Computed values

compound & symmetry & system & theory & remark & result & observed \\
\hline
NiSn2 intermetallic & Cmce & - & r²SCAN & - & perceptual lightness L* 83; CIELAB a* -1; CIE b* 4; C* value in CIELAB color space 5 & - \\
TaAu5 & P4/mmm & - & HSE & - & computed energy band gap 0.0 eV & - \\
Al0.8Si0.2O0.97N0.42/GaN stack & - & - & r2SCAN with hybrid band edges & a learned potential made the glass; this method failed a lab check: barrier for electrons & conduction-edge offset (Al0.8Si0.2O0.97N0.42 relative to GaN) 2.471 eV & - \\
Bi2 C1 La4 & P21/m & - & r2SCAN+rVV10 & - & mean Bader basin volume V_Bader of La 28.0 Å3; mean Bader basin volume V_Bader of C 19.4 Å3; mean Bader basin volume V_Bader of Bi 48.1 Å3 & - \\
Cr2 F1 O3 & Amm2 & - & r²SCAN & - & shear modulus G 101 GPa; Young's modulus (Y) 261 GPa & - \\
film of orthorhombic ScSi(010) on tetragonal BaTiO3(110) & - & - & r2SCAN+rVV10 with HSE06 band edges & this method failed a lab check: a barrier's change between two metals on one substrate & Schottky barrier to the conduction band 0.03 eV; Schottky barrier to the valence band 3.26 eV & - \\
La5Mg2In intermetallic & I4/mmm & - & r²SCAN & - & average La Bader charge 0.52 e; average Mg Bader charge -0.45 e; average In Bader charge -1.68 e & - \\
CrB-type ScGa & - & - & r²SCAN & - & bulk modulus B 83 GPa & - \\
La1 O2 Te1 Y1 & I4mm & at 300 K & r²SCAN & - & intragrain lattice thermal conductivity along a for a grain size of 100 nm 5.4 W/m·K; b-axis lattice thermal conductivity of a single 100 nm grain 5.4 W/m·K; lattice thermal conductivity along the c axis within a single 100 nm grain 1.6 W/m·K & - \\
NiHg & Pm-3m & - & r²SCAN & - & density of states at the Fermi level 0.58 per eV per atom & - \\
ZrNbGa4 intermetallic & P6/mmm & - & HSE & - & computed energy band gap 0.0 eV & - \\
nickel copper selenide (Ni2CuSe6) & C2/m & -1% uniaxial strain along [010] & r²SCAN & doubtful: it relaxed to a cell whose proportions differ from the given one's by over 8% & V/N 19 Å³/atom & - \\
calcium lanthanum platinum arsenide (CaLaPt2As2) & P-3m1 & - & r²SCAN & - & bulk modulus B 95 GPa & - \\
Hf2SnS3Se3 & R3 & - & DFT-LDA & - & min. optical phonon freq. at Γ (imag. as negative) 50.07 cm⁻¹ & - \\
CsIBr & Cm & Cm order with 25% unlike pairs & MACE-MPA-0 (machine-learned potential) & - & energy relative to the Cm ordering with 100% unlike pairs 16.59 meV per atom & - \\
Ge-Te-S glass (37 at.% Te and 23 at.% S, balance Ge) & - & - & r2SCAN+rVV10 & a learned potential made the glass & electronic dielectric constant 12.8; static relative permittivity 23.2 & - \\
ordered Hf0.5Ti0.5O2 & P2/c & hafnium-site vacancy, in the growth that favours it most & r2SCAN with HSE06 band edges & - & formation energy at the VBM for charge state +3 3.42 eV; formation energy at the VBM for charge state +2 4.54 eV; formation energy at the VBM for charge state +1 5.52 eV; formation energy at the VBM for charge state 0 6.90 eV; formation energy at the VBM for charge state -1 8.34 eV & - \\
strontium platinum gallium germanide (Sr2Pt3Ga4Ge) & P-4m2 & - & r²SCAN & - & Drude plasma frequency 4.64 eV; square root of the mean-square Fermi velocity 5.95 ×10⁵ m/s; interconnect figure of merit ρλ 14.3 ×10⁻¹⁶ Ω m²; minimum plasma frequency 2.18 eV; maximum plasma frequency 5.47 eV; ρ × λ (best axis) 10.3 ×10⁻¹⁶ Ω m² & - \\
yttrium indium fluoride (YInF6) & Fm-3m & fluorine-site vacancy & r2SCAN with HSE06 band edges & - & emission linewidth at 300 K for hole capture by the 0 charge state 0.89 eV & - \\
Dy4Ni3Ir intermetallic & Pmm2 & - & r²SCAN & - & crystal density 10.54 g/cm^3; energy relative to the most stable decomposition products 25 meV per atom; density of states at the Fermi level 0.69 per eV per atom & - \\
Zr4Ru3Ir intermetallic & Pmmm & - & r²SCAN & - & density of states at the Fermi level 0.46 per eV per atom & - \\
Y4PdAl12 intermetallic & Im-3m & - & r²SCAN & - & Drude plasma frequency 3.01 eV; square root of the mean-square Fermi velocity 4.79 ×10⁵ m/s; interconnect figure of merit ρλ 28.7 ×10⁻¹⁶ Ω m² & - \\
YInO3 & P63cm & at 300 K & r²SCAN & - & median mean free path of heat-carrying phonons 100 nm; median speed of heat-carrying phonons 3.1 km s⁻¹; median lifetime of heat-carrying phonons 25 ps & - \\
barium chromium oxide (BaCrO4) & P21/c & - & r²SCAN & - & shear modulus G 22.8 GPa; Young's modulus (Y) 59.9 GPa; Poisson's ratio 0.31; crystal density 4.32 g/cm^3; bulk modulus 52.4 GPa; universal elastic anisotropy index 1.3 & BaCrO4 (Pnma): bulk modulus 53 GPa; BaCrO4 (hashemite, Pnma): density 4.5 g/cm³ \\
Zr2MoIn & Fm-3m & - & r²SCAN & - & crystal density 8.03 g/cm^3; energy relative to the most stable decomposition products 103 meV per atom; cohesive energy Ec 5.04 eV atom⁻¹; density of states at the Fermi level 0.57 per eV per atom & - \\
nickel platinum germanide (Ni2PtGe) & Cmcm & - & r²SCAN & - & density of states at the Fermi level 0.59 per eV per atom & - \\
LaMgCuAg & F-43m & - & r²SCAN & - & unscreened Drude plasma energy 4.82 eV; lowest plasmon excitation energy 11.27 eV; −Re(ε)/Im(ε) at a wavelength of 633 nm 0.53; solar absorptance at zero transmittance 40 %; visible light transmission (VLT) through a 10 nm film 35 %; average interband dielectric loss factor ε″ over the 800–2500 nm band 25 & - \\
tetragonal DyNbO4 & - & chlorine on the oxygen site & HSE & 4f levels left out & (1+/0) CTL above the VBM 3.97 eV; (1+/0) CTL below the CBM 1.49 eV; (0/1-) CTL above the VBM 4.29 eV; (0/1-) CTL below the CBM 1.17 eV & - \\
RuRhAl2 & Fm-3m & - & r²SCAN & - & Ru 4d partial density of states at the Fermi level per eV per Ru atom 0.45; Rh 4d partial density of states at the Fermi level per eV per Rh atom 0.20; Al 3p partial density of states at the Fermi level per eV per Al atom 0.12 & - \\
copper manganese oxide (CuMn2O4) & Imma & - & r2SCAN+U & - & hull distance 37 meV per atom; crystal density 5.25 g/cm^3 & CuMn2O4 (Fd-3m): density 5270 kg/m³ \\
C4H4BrN2O3Rb & P21/c & - & r2SCAN+rVV10 & - & distance between the nearest nitrogen and hydrogen atoms 1.03 angstrom; distance between the nearest carbon and hydrogen atoms 1.09 angstrom; distance between the nearest carbon and oxygen atoms 1.22 angstrom; distance between the nearest hydrogen and bromine atoms 2.24 angstrom; distance between the nearest rubidium and oxygen atoms 2.91 angstrom & - \\
Ti4GaC2 & Cmcm & - & r2SCAN+DMFT at 600 K with a fixed double counting, paramagnetic & - & gap in the paramagnetic DMFT spectral function 0.0 eV; DMFT mass renormalization 1.14; Sommerfeld coefficient γ per formula unit from DMFT 9.6 mJ/(mol K²); largest single-axis instantaneous local moment from dynamical mean-field theory 1.55 Bohr magnetons; largest dynamically screened local magnetic moment along a single axis in the paramagnetic phase (DMFT) 0.11 Bohr magnetons & - \\